Calculated properties

According to r2SCAN+D3(BJ), F (Fmmm) (at a pressure of 1 GPa) has a lowest zone-center optical phonon frequency (negative if imaginary) of -72.47 cm⁻¹.
According to r2SCAN, Ag<sub>2</sub>F<sub>4</sub>Pd (I4/mmm) has a constant-volume specific heat capacity at 298 K of 0.394 J/(g K).